DFT results

ordered Mg$_{0.75}$Cd$_{0.25}$Te [I$\bar{4}$2m], (110) facet, against: water | band alignment (HSE06, as a correction to r²SCAN+rVV10) | HSE06 driving force for photocatalytic H₂ evolution at pH 7: 0.80 eV | band-edge overpotential for oxygen evolution χ(O₂) at pH 7 (HSE06): 0.97 eV | limiting overpotential available for splitting neutral water on the most stable crystal face at the HSE06 level: 0.80 eV